Calculated properties

r2SCAN+rVV10 run on C20H28Cu3N4O16 [P-1, no. 2] finished: mean atoms-in-molecules (AIM) charge on N = -1.23 e, mean atoms-in-molecules (AIM) charge on H = 0.28 e, mean atoms-in-molecules (AIM) charge on Cu = 1.22 e, mean atoms-in-molecules (AIM) charge on C = 0.65 e, mean atoms-in-molecules (AIM) charge on O = -1.23 e
r2SCAN+rVV10 run on As2AuK5 [P63/mmc, no. 194] finished: mean atoms-in-molecules (AIM) charge on K = 0.73 e, mean atoms-in-molecules (AIM) charge on Au = -0.80 e, mean atoms-in-molecules (AIM) charge on As = -1.43 e
r²SCAN run on Chevrel-phase CeMo6Se8 [R-3] finished: mean atoms-in-molecules (AIM) charge on Ce = 1.85 e, mean atoms-in-molecules (AIM) charge on Mo = 0.82 e, mean atoms-in-molecules (AIM) charge on Se = -0.85 e
r²SCAN run on V4Mn5Ga [P4/mmm] finished: mean atoms-in-molecules (AIM) charge on V = 0.57 e, mean atoms-in-molecules (AIM) charge on Mn = -0.36 e, mean atoms-in-molecules (AIM) charge on Ga = -0.46 e
r²SCAN run on Co6MoV [P-6m2, no. 187] finished: mean atoms-in-molecules (AIM) charge on V = 1.14 e, mean atoms-in-molecules (AIM) charge on Mo = 0.70 e, mean atoms-in-molecules (AIM) charge on Co = -0.31 e
r²SCAN run on IrLaZn2 [R3m, no. 160] finished: mean atoms-in-molecules (AIM) charge on La = 1.48 e, mean atoms-in-molecules (AIM) charge on Ir = -1.50 e, mean atoms-in-molecules (AIM) charge on Zn = 0.01 e
r²SCAN run on HoZn2 [Imma, no. 74] finished: mean atoms-in-molecules (AIM) charge on Ho = 1.52 e, mean atoms-in-molecules (AIM) charge on Zn = -0.76 e
r²SCAN run on Cr2Ga4Hf [I4/mmm, no. 139] finished: mean atoms-in-molecules (AIM) charge on Hf = 1.37 e, mean atoms-in-molecules (AIM) charge on Cr = 0.49 e, mean atoms-in-molecules (AIM) charge on Ga = -0.59 e
r²SCAN run on GeRh4Zn3 [R-3m, no. 166] finished: mean atoms-in-molecules (AIM) charge on Rh = -0.49 e, mean atoms-in-molecules (AIM) charge on Zn = 0.50 e, mean atoms-in-molecules (AIM) charge on Ge = 0.49 e
r²SCAN run on Ba2IrPdSr6 [Fm-3m, no. 225] finished: mean atoms-in-molecules (AIM) charge on Ba = 0.26 e, mean atoms-in-molecules (AIM) charge on Sr = 0.95 e, mean atoms-in-molecules (AIM) charge on Ir = -3.30 e, mean atoms-in-molecules (AIM) charge on Pd = -2.51 e
r2SCAN+rVV10 run on Cl2FOP [P21/c, no. 14] finished: mean atoms-in-molecules (AIM) charge on P = 3.48 e, mean atoms-in-molecules (AIM) charge on O = -1.46 e, mean atoms-in-molecules (AIM) charge on Cl = -0.60 e, mean atoms-in-molecules (AIM) charge on F = -0.82 e
r²SCAN run on BiGaWO6 [P-31c] finished: mean atoms-in-molecules (AIM) charge on Bi = 2.12 e, mean atoms-in-molecules (AIM) charge on Ga = 2.04 e, mean atoms-in-molecules (AIM) charge on W = 3.14 e, mean atoms-in-molecules (AIM) charge on O = -1.22 e
r²SCAN run on Ti6FePd [C2/m] finished: mean atoms-in-molecules (AIM) charge on Ti = 0.60 e, mean atoms-in-molecules (AIM) charge on Fe = -1.79 e, mean atoms-in-molecules (AIM) charge on Pd = -1.84 e
r²SCAN run on Ga3LaPt4Sr2 [P-4m2, no. 115] finished: mean atoms-in-molecules (AIM) charge on Sr = 1.43 e, mean atoms-in-molecules (AIM) charge on La = 1.37 e, mean atoms-in-molecules (AIM) charge on Pt = -1.28 e, mean atoms-in-molecules (AIM) charge on Ga = 0.29 e
r2SCAN+rVV10 run on Cl2Cu2ITl [P21/m, no. 11] finished: mean atoms-in-molecules (AIM) charge on Tl = 0.74 e, mean atoms-in-molecules (AIM) charge on Cu = 0.46 e, mean atoms-in-molecules (AIM) charge on I = -0.33 e, mean atoms-in-molecules (AIM) charge on Cl = -0.67 e
r2SCAN+rVV10 run on Br8CaCs3K3 [R-3m, no. 166] finished: mean atoms-in-molecules (AIM) charge on Cs = 0.84 e, mean atoms-in-molecules (AIM) charge on K = 0.85 e, mean atoms-in-molecules (AIM) charge on Ca = 1.57 e, mean atoms-in-molecules (AIM) charge on Br = -0.83 e
r²SCAN run on Pd8SnTe2 [Cm, no. 8] finished: mean atoms-in-molecules (AIM) charge on Pd = -0.18 e, mean atoms-in-molecules (AIM) charge on Sn = 0.80 e, mean atoms-in-molecules (AIM) charge on Te = 0.33 e
r2SCAN+U+rVV10 run on Sn2VBr6 [P21/c] finished: mean atoms-in-molecules (AIM) charge on Sn = 1.19 e, mean atoms-in-molecules (AIM) charge on V = 1.34 e, mean atoms-in-molecules (AIM) charge on Br = -0.62 e
r2SCAN+rVV10 run on C8H8I2 [P21/c] finished: mean atoms-in-molecules (AIM) charge on C = -0.06 e, mean atoms-in-molecules (AIM) charge on H = 0.07 e, mean atoms-in-molecules (AIM) charge on I = -0.03 e
r2SCAN+rVV10 run on C9H6CoN8O2 [C2, no. 5] finished: mean atoms-in-molecules (AIM) charge on Co = 1.45 e, mean atoms-in-molecules (AIM) charge on C = 1.00 e, mean atoms-in-molecules (AIM) charge on O = -0.62 e, mean atoms-in-molecules (AIM) charge on N = -1.25 e, mean atoms-in-molecules (AIM) charge on H = 0.14 e
r2SCAN+U run on BaMo2O8V [P-3m1, no. 164] finished: mean atoms-in-molecules (AIM) charge on Ba = 1.68 e, mean atoms-in-molecules (AIM) charge on V = 1.77 e, mean atoms-in-molecules (AIM) charge on Mo = 2.71 e, mean atoms-in-molecules (AIM) charge on O = -1.11 e
r²SCAN run on Nb6Pt5Rh [Immm, no. 71] finished: mean atoms-in-molecules (AIM) charge on Nb = 1.11 e, mean atoms-in-molecules (AIM) charge on Rh = -0.79 e, mean atoms-in-molecules (AIM) charge on Pt = -1.18 e
r²SCAN run on AlPtTi2 [Immm, no. 71] finished: mean atoms-in-molecules (AIM) charge on Ti = 1.14 e, mean atoms-in-molecules (AIM) charge on Pt = -2.78 e, mean atoms-in-molecules (AIM) charge on Al = 0.50 e
r²SCAN run on CrIr2Ni [Pmmm, no. 47] finished: mean atoms-in-molecules (AIM) charge on Cr = 1.03 e, mean atoms-in-molecules (AIM) charge on Ni = 0.23 e, mean atoms-in-molecules (AIM) charge on Ir = -0.63 e